DFT results

Ba2MnO3 in C2/c by HSE06 -> electronic permittivity 4.01, refractive index 2.00, birefringence 0.019, reflectance below the gap 0.112, electronic polarisability 12.8 Å³ per formula unit
BaBiFO2 in P2_1/m by r²SCAN -> electronic permittivity 3.33, ionic permittivity 8.01, refractive index 1.83, birefringence 0.216, reflectance below the gap 0.085, electronic polarisability 11.4 Å³ per formula unit